Simulation summary

We ran MACE-MPA-0 (machine-learned potential) on Rb2CdZn2O4 (C2/m, No. 12) and found that its unit-cell volume (Z = 2) is 306.3 Å³.
When Mn2OsO3(OH)3 (P63cm, No. 185) is calculated with r2SCAN+rVV10, the unit-cell volume (Z = 2) is 237.6 Å³.
When ZrPtNiZn (Imm2, No. 44) is calculated with PBEsol, the unit-cell volume is 120.4 Å³ and the number of atoms in the cell is 8.
When Ga2BiSb (I-42d, No. 122) is calculated with r2SCAN+rVV10, the unit-cell volume (16 atoms) is 478.7 Å³.